Calculated properties

Compound  Space group  Functional  Result
iron cobaltite (Co2FeO4)  Imma  r²SCAN+U  stiffness coefficient c44 93.2 GPa; stiffness coefficient c55 97.9 GPa; stiffness coefficient c66 47.8 GPa
lithium orthotantalate (Li3TaO4)  P2/c  r2SCAN meta-GGA  stiffness coefficient c44 96.4 GPa; stiffness coefficient c55 94.3 GPa; stiffness coefficient c66 34.6 GPa; stiffness coefficient c15 -3.0 GPa; stiffness coefficient c25 -2.6 GPa; stiffness coefficient c35 -5.5 GPa
Nb2PtS6  C2/m  r²SCAN+rVV10  stiffness coefficient c11 43.9 GPa; stiffness coefficient c12 12.5 GPa; stiffness coefficient c13 20.5 GPa; stiffness coefficient c22 191 GPa; stiffness coefficient c23 34.2 GPa; stiffness coefficient c33 187 GPa
Hf5Se4  I4/m  r2SCAN meta-GGA  stiffness coefficient c16 7.2 GPa
titanium(III) chloride (TiCl3)  P-1  r²SCAN+U+rVV10  stiffness coefficient c11 51.0 GPa; stiffness coefficient c12 16.9 GPa; stiffness coefficient c13 4.4 GPa; stiffness coefficient c22 46.5 GPa; stiffness coefficient c23 5.8 GPa; stiffness coefficient c33 25.6 GPa
NiGeSe  P21/c  r2SCAN meta-GGA  stiffness coefficient c46 -16.4 GPa
YIn3Se6  P21/m  r²SCAN+rVV10  stiffness coefficient c44 17.3 GPa; stiffness coefficient c55 28.3 GPa; stiffness coefficient c66 28.9 GPa; stiffness coefficient c15 2.3 GPa; stiffness coefficient c25 1.6 GPa; stiffness coefficient c35 3.2 GPa
Al3MnRh4  Pmmm  r2SCAN meta-GGA  stiffness coefficient c44 95.9 GPa; stiffness coefficient c55 122 GPa; stiffness coefficient c66 121 GPa
Ca3Ni2Zn2As4  P-3m1  r2SCAN meta-GGA  stiffness coefficient c11 155 GPa; stiffness coefficient c12 57.0 GPa; stiffness coefficient c13 39.0 GPa; stiffness coefficient c33 104 GPa; stiffness coefficient c44 33.4 GPa; stiffness coefficient c14 -3.4 GPa
Ca2Ir12Si7  P-6  r2SCAN meta-GGA  stiffness coefficient c11 346 GPa; stiffness coefficient c12 189 GPa; stiffness coefficient c13 186 GPa; stiffness coefficient c33 318 GPa; stiffness coefficient c44 130 GPa
D023-Ga3Zr  -  r2SCAN meta-GGA  stiffness coefficient c11 208 GPa; stiffness coefficient c12 69.1 GPa; stiffness coefficient c13 51.4 GPa; stiffness coefficient c33 208 GPa; stiffness coefficient c44 71.1 GPa; stiffness coefficient c66 90.7 GPa
AsGePt  P21/c  r2SCAN meta-GGA  stiffness coefficient c44 70.7 GPa; stiffness coefficient c55 70.0 GPa; stiffness coefficient c66 92.1 GPa; stiffness coefficient c15 10.1 GPa; stiffness coefficient c25 -17.0 GPa; stiffness coefficient c35 -35.3 GPa
Ti6Ni2N  C2/m  r2SCAN meta-GGA  stiffness coefficient c44 48.8 GPa; stiffness coefficient c55 56.4 GPa; stiffness coefficient c66 69.1 GPa; stiffness coefficient c15 8.1 GPa; stiffness coefficient c25 10.5 GPa; stiffness coefficient c35 5.1 GPa
Mn5V3  Cmmm  r2SCAN meta-GGA  stiffness coefficient c11 186 GPa; stiffness coefficient c12 49.9 GPa; stiffness coefficient c13 50.9 GPa; stiffness coefficient c22 202 GPa; stiffness coefficient c23 22.7 GPa; stiffness coefficient c33 203 GPa
AgO9P3  C2221  r2SCAN meta-GGA  stiffness coefficient c44 21.3 GPa; stiffness coefficient c55 13.7 GPa; stiffness coefficient c66 56.0 GPa
sodium hexafluorobismuthate (NaBiF6)  R-3  r2SCAN meta-GGA  stiffness coefficient c15 -4.0 GPa